DFT results

monoclinic Ac2ZnFeO6 (space group C2/m) / r²SCAN+U / D(EF) with spin-orbit interaction: 0.12 per eV per atom
orthorhombic CrIr2 (space group Cmcm) / DFT-r2SCAN / N(E) within ~0.2 eV of EF: 0.683 states/eV per atom
hexagonal Y2SbAs (space group P63/mmc) / r²SCAN+rVV10 / formation energy: -1.57 eV atom⁻¹
orthorhombic CO (space group Pnma) / r²SCAN+rVV10 / average volume per atom: 20.0 Å³/atom